Calculated properties

With Boltzmann equation in PET-MAD, on a structure that the potential relaxed and DFT didn't, we obtain for Cs3TaTe4 (space group Pnma) (temperature: 300) a mean ratio of phonon linewidth to phonon frequency at 300 K from the Boltzmann equation with MLIP force constants of 11.26 %.